Calculated properties

Q: What does DFT (r2SCAN) give for Al2AsP (I-42d)?
A: The Cv(50 K) is 14.8 J/(mol K), the Cv(100 K) is 38.8 J/(mol K), the Cv(200 K) is 71.2 J/(mol K), the Cv(298 K) is 84.8 J/(mol K), the Cv(600 K) is 95.6 J/(mol K) and the Cv(1000 K) is 98.4 J/(mol K).

Q: What does r²SCAN+rVV10 give for AgOF2 (C2)?
A: The Cv(50 K) is 30.4 J/(mol K), the Cv(100 K) is 54.4 J/(mol K), the Cv(200 K) is 78.0 J/(mol K), the Cv(298 K) is 86.4 J/(mol K), the Cv(600 K) is 94.4 J/(mol K) and the Cv(1000 K) is 97.6 J/(mol K).

Task: estimate the r²SCAN+U result for rhombohedral MgMn2SnO6 (R3).
Answer: Cv(50 K) 17 J/(mol K), Cv(100 K) 62 J/(mol K), Cv(200 K) 145 J/(mol K), Cv(298 K) 189 J/(mol K), Cv(600 K) 232 J/(mol K) and Cv(1000 K) 243 J/(mol K)

Q: What does DFT (r2SCAN) give for Sr2SnO2Se2 (C2/m)?
A: The Cv(50 K) is 53.9 J/(mol K), the Cv(100 K) is 102.9 J/(mol K), the Cv(200 K) is 141.4 J/(mol K), the Cv(298 K) is 156.8 J/(mol K), the Cv(600 K) is 169.4 J/(mol K) and the Cv(1000 K) is 172.9 J/(mol K).

Q: What does DFT (r2SCAN) give for cubic Mn2RuSi (F-43m)?
A: The Cv(50 K) is 16.8 J/(mol K), the Cv(100 K) is 49.6 J/(mol K), the Cv(200 K) is 80.8 J/(mol K), the Cv(298 K) is 90.4 J/(mol K), the Cv(600 K) is 97.2 J/(mol K) and the Cv(1000 K) is 98.8 J/(mol K).

Q: What does r²SCAN+rVV10 give for MgGeSb2 (I-42d)?
A: The Cv(50 K) is 36.4 J/(mol K), the Cv(100 K) is 65.2 J/(mol K), the Cv(200 K) is 88.0 J/(mol K), the Cv(298 K) is 94.0 J/(mol K), the Cv(600 K) is 98.4 J/(mol K) and the Cv(1000 K) is 99.2 J/(mol K).

As measured, V3B4 (Immm) has a heat capacity of 119.01 J/(mol K) (298 K).
Task: estimate the DFT (r2SCAN) result for orthorhombic V3B4 (Immm).
Answer: Cv(50 K) 2.1 J/(mol K), Cv(100 K) 22.4 J/(mol K), Cv(200 K) 73.5 J/(mol K), Cv(298 K) 109.2 J/(mol K), Cv(600 K) 152.6 J/(mol K) and Cv(1000 K) 165.9 J/(mol K)

Task: estimate the DFT (r2SCAN) result for CuAuIn2S4 (Fmm2).
Answer: Cv(50 K) 72.0 J/(mol K), Cv(100 K) 119.2 J/(mol K), Cv(200 K) 168.0 J/(mol K), Cv(298 K) 184.0 J/(mol K), Cv(600 K) 195.2 J/(mol K) and Cv(1000 K) 198.4 J/(mol K)

Q: What does r²SCAN+rVV10 give for rhombohedral Bi3AsTe6 (R3m)?
A: The Cv(50 K) is 155 J/(mol K), the Cv(100 K) is 218 J/(mol K), the Cv(200 K) is 241 J/(mol K), the Cv(298 K) is 245 J/(mol K), the Cv(600 K) is 248 J/(mol K) and the Cv(1000 K) is 249 J/(mol K).

Task: estimate the DFT (r2SCAN) result for CoNi7Si8 (P-1).
Answer: Cv(50 K) 38 J/(mol K), Cv(100 K) 150 J/(mol K), Cv(200 K) 293 J/(mol K), Cv(298 K) 344 J/(mol K), Cv(600 K) 384 J/(mol K) and Cv(1000 K) 394 J/(mol K)

Q: What does DFT (r2SCAN) give for sodalite-type Ca4Al6O13?
A: The Cv(50 K) is 53 J/(mol K), the Cv(100 K) is 154 J/(mol K), the Cv(200 K) is 304 J/(mol K), the Cv(298 K) is 398 J/(mol K), the Cv(600 K) is 513 J/(mol K) and the Cv(1000 K) is 550 J/(mol K).

Q: What does DFT (r2SCAN) give for Li3Ga(BO3)2 (P-1)?
A: The Cv(50 K) is 19 J/(mol K), the Cv(100 K) is 62 J/(mol K), the Cv(200 K) is 138 J/(mol K), the Cv(298 K) is 187 J/(mol K), the Cv(600 K) is 254 J/(mol K) and the Cv(1000 K) is 281 J/(mol K).